Computed values

| Formula | Symmetry | Functional | Result |
|---|---|---|---|
| Mn3Br8 | C2/m | r²SCAN+rVV10 | formation energy from the elements -1.0 eV atom⁻¹ |
| Cs2LiOsO6 | Cm | DFT-r2SCAN | net magnetization 0.0 μB/atom |